DFT results

GGA-PBEsol predicts that Co₂₁Ge₂B₆ (Fm-3m) has a heat of formation of -0.3 eV atom⁻¹.
r²SCAN+U gives CsK2PuO5 (Immm) a heat of formation of -2.3 eV atom⁻¹.
r²SCAN predicts that the Sr-Pt compound Sr₂Pt (R-3m) has a heat of formation of -0.7 eV atom⁻¹.
r²SCAN gives the In-Ga-Sn compound In₈GaSn₆ (R-3) a heat of formation of 0.1 eV atom⁻¹.
r²SCAN predicts that CaMg₆ZnO₈ (calcium magnesium zinc oxide) (P4/mmm) has a heat of formation of -2.7 eV atom⁻¹.
r²SCAN gives ZnTi₆N₄ (zinc titanium nitride) (Cmcm) a heat of formation of -1.5 eV atom⁻¹.
PET-OMat-S+D3(BJ) (machine-learned potential) predicts that ordered In₀.₂Ga₀.₈P₀.₈As₀.₂ (R3m) has a heat of formation of -0.3 eV atom⁻¹.
revPBE gives AsSeI (P2₁/c) (remark: it relaxed far from the starting structure) a heat of formation of -0.2 eV atom⁻¹.